Ir2NiGa in P4/mmm was studied in DFT (r2SCAN), where its ΔE<sub>hull</sub> equals 18 meV per atom, its E<sub>coh</sub> equals 5.66 eV per atom, its DOS at E<sub>F</sub> equals 0.57 per eV per atom, its unenhanced Sommerfeld coefficient γ equals 5.32 mJ/(mol K²), its density ρ equals 16.23 g/cm3 and its SOC-corrected formation energy equals -0.208 eV per atom.
Within DFT (r2SCAN), ordered SrIn<sub>3.5</sub>Ga<sub>0.5</sub> in P-4m2 is found to have a ΔE<sub>hull</sub> of 21 meV per atom, an E<sub>coh</sub> of 2.72 eV per atom, a DOS at E<sub>F</sub> of 0.22 per eV per atom, an unenhanced Sommerfeld coefficient γ of 2.60 mJ/(mol K²) and a density ρ of 6.14 g/cm3.